We ran GFN1-xTB (tight binding) on Nb8 Ru1 (space group I4/mmm) and found that its unit cell volume (Z = 2) is 329.6 Å³ and its volume per atom is 18.31 Å³.
We ran GGA-PBEsol on ZrSiC2 (space group P63mc) and found that its unit cell volume (Z = 2) is 105.6 Å³ and its volume per atom is 13.20 Å³.
We ran N12 on Nb2Mo3 (space group I4/mmm) and found that its unit cell volume is 162.5 Å³ and its number of formula units Z is 2.
When HfSiO4 (space group P-3m1) is calculated with r²SCAN, the unit cell volume is 265.7 Å³ and the number of formula units Z is 2.
We ran MACE-MPA-0 (machine-learned potential) on lanthanum orthotantalate (LaTaO4) (space group P2/c) and found that its unit cell volume (12 atoms) is 168.9 Å³.
When Cd2 Hg1 K2 Te4 (space group C2/c) is calculated with r²SCAN+rVV10, the unit cell volume is 1257 Å³, the number of atoms in the cell is 36 and the volume per atom is 34.91 Å³.
We ran GGA-PBEsol on As2 V4 Zr1 (space group P4_2/mnm) and found that its unit cell volume (Z = 2) is 209.7 Å³.
When Ge3 La1 Os1 (space group I4mm) is calculated with r²SCAN, the unit cell volume is 201.7 Å³ and the number of formula units Z is 2.
We ran GGA-PBEsol on Li1 Pb1 Pd2 (space group Fm-3m) and found that its unit cell volume (16 atoms) is 259.8 Å³.
When Cu1 Na1 S4 Sm2 (space group Cmcm) is calculated with r²SCAN, the unit cell volume is 728.3 Å³ and the number of atoms in the cell is 32.
When Na3BiSb2Te6 (space group C2/m) is calculated with PET-MAD-S 1.6 (machine-learned potential), the unit cell volume (Z = 2) is 773.3 Å³.
We ran PET-OMAD-S (machine-learned potential) on Ir1 Rh1 (space group P4/mmm) and found that its unit cell volume is 27.53 Å³ and its number of atoms in the cell is 2.
We ran LDA on Ruddlesden-Popper Sr2TiO4 (space group I4/mmm) and found that its unit cell volume is 182.8 Å³, its number of formula units Z is 2 and its volume per atom is 13.05 Å³.
We ran MACE-MPA-0 (machine-learned potential) on PaBr4 (space group I41/amd) and found that its unit cell volume is 651.1 Å³ and its number of atoms in the cell is 20.
When ordered GaP0.2As0.8 (space group R3m) is calculated with GGA-PBE, the unit cell volume (hexagonal axes, 30 atoms) is 694.0 Å³.
We ran r²SCAN+rVV10 on Cs5SnAs3 (space group Pnma) and found that its unit cell volume is 1458 Å³ and its number of atoms in the cell is 36.